1. 3R-MoTe2: r²SCAN+rVV10 vibrational free energy (50 K) 29 meV/atom, vibrational free energy (100 K) 24 meV/atom, vibrational free energy (200 K) 4 meV/atom, vibrational free energy (298 K) -28 meV/atom, vibrational free energy (600 K) -167 meV/atom, vibrational free energy (1000 K) -412 meV/atom
2. AgP2 in P21/c: DFT (r2SCAN) vibrational free energy (50 K) 42 meV/atom, vibrational free energy (100 K) 38 meV/atom, vibrational free energy (200 K) 20 meV/atom, vibrational free energy (298 K) -7 meV/atom, vibrational free energy (600 K) -130 meV/atom, vibrational free energy (1000 K) -352 meV/atom
3. NiTiF6 in R-3: r²SCAN+U vibrational free energy (50 K) 57 meV/atom, vibrational free energy (100 K) 55 meV/atom, vibrational free energy (200 K) 44 meV/atom, vibrational free energy (298 K) 26 meV/atom, vibrational free energy (600 K) -70 meV/atom, vibrational free energy (1000 K) -254 meV/atom
4. BaMg5Bi4 in P-3m1, trigonal: r²SCAN+rVV10 vibrational free energy (50 K) 23 meV/atom, vibrational free energy (100 K) 16 meV/atom, vibrational free energy (200 K) -11 meV/atom, vibrational free energy (298 K) -49 meV/atom, vibrational free energy (600 K) -210 meV/atom, vibrational free energy (1000 K) -483 meV/atom
5. YMgScSe4 in Imma: r²SCAN+rVV10 vibrational free energy (50 K) 29 meV/atom, vibrational free energy (100 K) 25 meV/atom, vibrational free energy (200 K) 5 meV/atom, vibrational free energy (298 K) -26 meV/atom, vibrational free energy (600 K) -164 meV/atom, vibrational free energy (1000 K) -407 meV/atom
6. Sr4MgFe2O6S2 in P-4m2, tetragonal: DFT (r2SCAN) vibrational free energy (50 K) 49 meV/atom, vibrational free energy (100 K) 47 meV/atom, vibrational free energy (200 K) 35 meV/atom, vibrational free energy (298 K) 14 meV/atom, vibrational free energy (600 K) -91 meV/atom, vibrational free energy (1000 K) -287 meV/atom
7. CuGa5Te8 in P-42m, tetragonal: r²SCAN+rVV10 vibrational free energy (50 K) 23 meV/atom, vibrational free energy (100 K) 16 meV/atom, vibrational free energy (200 K) -10 meV/atom, vibrational free energy (298 K) -47 meV/atom, vibrational free energy (600 K) -206 meV/atom, vibrational free energy (1000 K) -476 meV/atom
8. BaGaSnH in P3m1, trigonal: DFT (r2SCAN) vibrational free energy (50 K) 58 meV/atom, vibrational free energy (100 K) 53 meV/atom, vibrational free energy (200 K) 32 meV/atom, vibrational free energy (298 K) 3 meV/atom, vibrational free energy (600 K) -126 meV/atom, vibrational free energy (1000 K) -351 meV/atom